Simulation summary

[r2SCAN] Y2PtZn3 intermetallic in Pmm2: average Bader charge of Y = 1.72 e, average Bader charge of Pt = -1.71 e, average Bader charge of Zn = -0.58 e
[r2SCAN+U] brownmillerite-type Sr2Fe2O5 in Ima2: E above hull = 0.0 meV per atom, crystallographic density Dx = 4.98 g/cm3
[r2SCAN] Hf2TiNi2 intermetallic in P4/mbm: Vzz(Hf) = 6.80 ×10²¹ V/m², quadrupole asymmetry parameter for hafnium = 0.46, magnitude of CQ(Hf) = 554 MHz, highest pure quadrupole resonance frequency of hafnium = 116 MHz, Vzz(Ti) = 2.77 ×10²¹ V/m², quadrupole asymmetry parameter for titanium = 0.00
[r2SCAN] barium calcium tin oxide (Ba4CaSn3O12) in Im-3m: Ba 5d partial density of states at the Fermi level per eV per Ba atom = 0.043, Ca 3d partial density of states at the Fermi level per eV per Ca atom = 0.019, Sn 5s partial density of states at the Fermi level per eV per Sn atom = 0.001, Sn 5p partial density of states at the Fermi level per eV per Sn atom = 0.009, O 2p partial density of states at the Fermi level per eV per O atom = 0.79
[HSE06] K3NbO(AsO4)2 in Pnma: calculated E_gap = 5.01 eV
[r2SCAN+rVV10 with HSE06 band edges] film of α-Ta (110) on tetragonal BaAu2O4 (110), coincidence cell 3 (remark: this method failed a lab check: a barrier's change between two metals on one substrate): electron injection barrier = 0.901 eV, hole injection barrier = 2.10 eV
[PBEsol] Ta4Ni9Cu3 in Pmm2: calculated E_gap = 0.00 eV
[r2SCAN+rVV10] Fm-3m RbBr(110) on P21/c TaON(100): work of separation = 0.530 J/m2, d_min (film–substrate) = 2.83 angstrom, interface dipole potential = -1.48 eV
[r2SCAN+rVV10] thallium titanium telluride (TlTi2Te4) in C2/m: net magnetization = 0.00 Bohr magnetons per atom
[r2SCAN] Hf4CoNi intermetallic in I422: Hf 5d electron count per atom (filled states) = 3.1, centroid of the occupied Hf 5d PDOS (EF = 0) = -1.87 eV, Co 3d electron count per atom (filled states) = 7.9, centroid of the occupied Co 3d PDOS (EF = 0) = -2.11 eV, Ni 3d electron count per atom (filled states) = 8.8, centroid of the occupied Ni 3d PDOS (EF = 0) = -2.59 eV
[r2SCAN+rVV10] CaSbS2Br in C2/m: m*_DOS,h = 2.6 mₑ, valence-band effective DOS at room temperature = 1e+20 cm⁻³, E(VB) − E(VB−1) = 0.25 eV
[full matrix elements in PBEsol, on HSE06's bands] Na3AlAs2 in Ibam: mobility of electrons from a full-matrix-element calculation = 310 cm²/Vs
[r2SCAN] lanthanum copper antimonide (LaCuSb) in P-6m2: Vzz(La) = 2.97 ×10²¹ V/m², quadrupole asymmetry parameter for lanthanum = 0.00, magnitude of CQ(La) = 14.8 MHz, highest pure quadrupole resonance frequency of lanthanum = 3.17 MHz, Vzz(Cu) = 1.18 ×10²¹ V/m², quadrupole asymmetry parameter for copper = 0.00
[r2SCAN] Zr4CoAg in P4/mmm: plasma energy ħω_p = 3.18 eV, r.m.s. Fermi speed = 3.93 ×10⁵ m/s, ρλ = 21.0 ×10⁻¹⁶ Ω m², minimum plasma frequency = 1.90 eV, maximum Drude plasma frequency = 3.65 eV, product of resistivity and electron mean free path along the most favourable axis = 15.7 ×10⁻¹⁶ Ω m²
[r2SCAN] Fe3Sn intermetallic in Pm-3m: formation energy per atom = 0.09 eV per atom
[r2SCAN+rVV10] C2HN3PbS in Pbca: stiffness matrix element C11 = 21.4 GPa, stiffness matrix element C12 = 5.7 GPa, stiffness matrix element C13 = 19.2 GPa, stiffness matrix element C22 = 61.0 GPa, stiffness matrix element C23 = 12.0 GPa, stiffness matrix element C33 = 31.3 GPa
[r2SCAN] TaCrGa in Imma: Ta 5d partial density of states at the Fermi level per eV per Ta atom = 0.83, Cr 3d partial density of states at the Fermi level per eV per Cr atom = 0.67, Ga 4s partial density of states at the Fermi level per eV per Ga atom = 0.011, Ga 4p partial density of states at the Fermi level per eV per Ga atom = 0.13
[r2SCAN] Ti3FeIr2Ga2Al in Amm2: saturation magnetic polarisation Js = 0.16 T, degree of spin polarisation at the Fermi energy = -7 %
[r2SCAN] ScTi2Ru3 intermetallic in Cmmm, (0 1 0) slab: γ_surf = 2.43 J/m2
[r2SCAN shifted to the HSE06 gap] Rb3Y(AsO4)2 in P-3m1: RI (long-wavelength limit) = 1.67, optical permittivity ε_opt = 2.78, 589 nm refractive index = 1.68, zero-frequency electronic birefringence Δn(0) = 0.010, optical anisotropy Δn (589 nm) = 0.010, Vd = 55
[rVV10] CH6F6N3As in R-3m, at 4.5 GPa: volume per atom = 8.3 Å3/atom
[r2SCAN+D3(BJ)] LaHI2 in R3m: electron effective mass = 1.39 mₑ
[LDA] Na2AgPoF in P4/mmm (remark: doubtful: the cell and its end members may not have kept one structure): excess enthalpy over a mechanical mixture of Pm-3m Na3PoF and Pm-3m Ag3PoF = -74.65 meV per atom
[r2SCAN] LiSrAs in Pnma, at 600 K: a-axis lattice thermal conductivity = 1.1 W/(m K), LTC along the b-axis = 1.6 W/(m K), lattice part of the thermal conductivity along c = 0.94 W/(m K)
[r2SCAN] YPt2Zn3 in P6/mmm: compression modulus = 137 GPa
[r2SCAN] wolframite-type ScNbO4 in P2/c: electron effective mass = 2.30 mₑ
[PBEsol] MgCo2Sn intermetallic in P4/mmm: D(E) averaged from about 0.2 eV below to about 0.2 eV above EF = 0.556 states/eV per atom, average Fermi velocity = 2.282 10⁵ m/s, G_VRH = 75.44 GPa, E_VRH = 192.6 GPa, second-order elastic constant C11 = 253.0 GPa, second-order elastic constant C12 = 59.11 GPa
[r2SCAN+rVV10] melt-quenched amorphous Zn0.53Ga0.39Sn0.08O1.275 (remark: a learned potential made the glass): Cahill-Pohl lower limit to the thermal conductivity at room temperature = 0.98 W/(m K), high-T Cahill-Watson-Pohl minimum thermal conductivity = 1.1 W/(m K), longitudinal sound speed cL = 5.20 km/s, shear wave velocity = 2.65 km/s
[r2SCAN] barium palladium oxide (BaPdO3) in P63cm: spontaneous polarization Ps = 9.6 μC/cm2, ferroelectric switching barrier (upper bound) = 4.1 meV per atom, polar well depth ΔE per atom (upper bound) = 4.1 meV per atom, upper bound on the theoretical polarization switching field = 7.0 MV/cm, energy of the nonpolar reference structure relative to the polar phase = 4.1 meV per atom
[r2SCAN] AgZn8Ga2 intermetallic in C2/m: Ag 4d partial density of states at the Fermi level per eV per Ag atom = 0.041, Zn 3d partial density of states at the Fermi level per eV per Zn atom = 0.007, Ga 4s partial density of states at the Fermi level per eV per Ga atom = 0.066, Ga 4p partial density of states at the Fermi level per eV per Ga atom = 0.35
[r2SCAN] Mg6Rh2Pt in P42/mnm: bulk resistivity times mean free path along the axis where the product is largest = 15.7 ×10⁻¹⁶ Ω m²
[HSE06] CdZnSi2SbP3 in P1, at 4 GPa: lowest Γ-point phonon frequency excluding acoustic modes (imaginary reported as negative) = 66.94 cm-1